DFT results

LiLa2HO3 (space group Immm) / G0W0 with the Bethe-Salpeter equation (from r²SCAN) (remark: estimated for the indirect exciton, with the direct one at 4.29 eV) / computed optical energy gap from BSE on top of G0W0 3.53 eV
Nb₂TiC₃ (space group P3̄m1), fixed Hf₂TiC₃ cell / PBE / density of electronic states g(E) within roughly 0.2 eV on either side of the Fermi level 0.368 states/eV per atom
GaBAsSb (space group R3m), +1.6% equibiaxial strain in (0001) / PBEsol / strain perpendicular to the (0001) plane -0.504 %
CsWO3(IO3) (space group Pna21) / at 0 K, r²SCAN / maximum clamped Pockels coefficient r^S 23.25 pm/V / maximum clamped electro-optic figure of merit n³r 174.3 pm/V / clamped (n³r/ε)_max with ε along the field 7.69 pm/V